{"formula": "AgCuAl2Se4", "sg": "I-42m, no. 121", "case": "p-type conduction", "xc": "HSE06 + SOC", "Seebeck coefficient at 900 K (doping 1e+18 per cm³) [μV/K]": 723, "Seebeck coefficient at 900 K (doping 1e+19 per cm³) [μV/K]": 526, "Seebeck coefficient at 900 K (doping 1e+20 per cm³) [μV/K]": 333, "Seebeck coefficient at 900 K (doping 1e+21 per cm³) [μV/K]": 165}
{"formula": "MnNiAs", "sg": "Pnma, no. 62", "xc": "r2SCAN meta-GGA", "net moment [μB per atom]": 1.3}